Q: What does r²SCAN give for Mn2VNb3 (space group P4/mmm)?
A: The unit cell volume (Z = 1) is 88.14 Å³ and the volume per atom is 14.69 Å³.

Q: What does mBEEF give for AlCuCoTa (space group F-43m)?
A: The cell volume (Z = 4) is 207.3 Å³ and the volume per atom is 12.96 Å³.

Task: estimate the LDA result for In3AlSb4 (space group Amm2).
Answer: cell volume V 517.7 Å³ and number of formula units Z 2

Task: estimate the r2SCAN+U result for CaMn2O5 (space group Cmcm).
Answer: volume of the conventional unit cell 338.6 Å³ and number of formula units Z 4

Q: What does r²SCAN give for Ta2CrFe (space group P4/mmm)?
A: The unit cell volume (Z = 1) is 57.80 Å³.

Q: What does r²SCAN give for NiTiP2 (space group Pnma)?
A: The cell volume V is 211.5 Å³ and the number of atoms in the cell is 16.

Task: estimate the r2SCAN+U result for 8H-BaMnO3 (space group P63/mmc).
Answer: volume of the conventional unit cell 526.0 Å³, number of formula units Z 8 and volume per atom 13.15 Å³

Q: What does r²SCAN give for W2LiO6 (space group Immm)?
A: The cell volume (Z = 4) is 411.8 Å³.

Q: What does r²SCAN give for Ta2Zr3VN6 (space group P-6m2)?
A: The unit cell volume is 131.7 Å³ and the number of atoms in the cell is 12.

Q: What does r2SCAN+rVV10 give for MnCuAgSiTe4 (space group I-4)?
A: The unit cell volume (Z = 2) is 454.5 Å³.

Q: What does r²SCAN give for PtOsTa6 (space group Pm-3)?
A: The cell volume V (Z = 1) is 136.6 Å³.

Q: What does r2SCAN+rVV10 give for Re2Bi5NaO16 (space group P-1)?
A: The cell volume V (24 atoms) is 355.9 Å³.

Q: What does r²SCAN give for Mn3CoB2 (space group Fmm2)?
A: The conventional cell volume (24 atoms) is 221.2 Å³.

Q: What does PET-OMAD-S (machine-learned potential) give for ZrSeTe (space group F-43m)?
A: The unit cell volume is 1321 Å³ and the number of atoms in the cell is 48.

Q: What does r2SCAN+rVV10 give for Co2AsTe2 (space group P63/mmc)?
A: The cell volume is 189.4 Å³, the number of atoms in the cell is 10 and the volume per atom is 18.94 Å³.

Task: estimate the HSE06+D3(BJ) result for TeSePtS6 (space group Cm).
Answer: unit cell volume 379.7 Å³, number of atoms in the cell 18 and volume per atom 21.09 Å³

Task: estimate the MACE-MPA-0 (machine-learned potential) result for TiMoC (space group P3m1).
Answer: unit cell volume 36.94 Å³ and number of atoms in the cell 3

Q: What does r²SCAN give for GaSi3 (space group P3)?
A: The volume of the conventional unit cell is 1634 Å³ and the number of atoms in the cell is 80.

Task: estimate the PBEsol result for Zr2C (space group R-3m).
Answer: unit-cell volume (hexagonal axes, 9 atoms) 151.1 Å³

Task: estimate the r2SCAN+rVV10 result for SnZrCdS4 (space group Imma).
Answer: cell volume 669.8 Å³ and number of formula units Z 4

Task: estimate the r²SCAN result for Ta24Os5Au3 (space group P4/mmm).
Answer: conventional cell volume 545.0 Å³ and number of atoms in the cell 32

Task: estimate the PET-OMat-S+D3(BJ) (machine-learned potential) result for In5P2As3 (space group I-4m2).
Answer: conventional cell volume 546.9 Å³ and number of formula units Z 2

Q: What does PBE give for TiHfSi2 (space group Pmc21)?
A: The unit-cell volume is 129.1 Å³ and the number of formula units Z is 2.

Task: estimate the PBEsol result for Cd2Hg2S3Se (space group Pmm2).
Answer: conventional cell volume 206.8 Å³ and number of formula units Z 1

Q: What does PBEsol give for CsSiSe3 (space group P-1)?
A: The unit cell volume is 315.7 Å³, the number of formula units Z is 2 and the volume per atom is 31.57 Å³.

Q: What does PBE give for Mg (space group Cmcm)?
A: The conventional cell volume (4 atoms) is 91.50 Å³.

Q: What does LDA give for Nb2Ti (space group P-3m1)?
A: The cell volume V is 50.66 Å³ and the number of formula units Z is 1.

Q: What does PBE give for NiPtSi2 (space group Pmc21)?
A: The unit cell volume (Z = 2) is 110.2 Å³.

Q: What does r2SCAN+rVV10 give for Ba2FeSe3 (space group Pnma)?
A: The conventional cell volume (Z = 4) is 704.4 Å³ and the volume per atom is 29.35 Å³.

Task: estimate the r²SCAN result for NiKOF2 (space group P42/mmc).
Answer: unit-cell volume (10 atoms) 122.7 Å³

Task: estimate the HSE06 result for Zr4OsRu3Fe4Sn4 (space group P-43m).
Answer: volume of the unit cell 251.4 Å³ and number of formula units Z 1

Task: estimate the PBE result for AuAlSSe (space group R3m).
Answer: unit-cell volume (hexagonal axes, 12 atoms) 226.8 Å³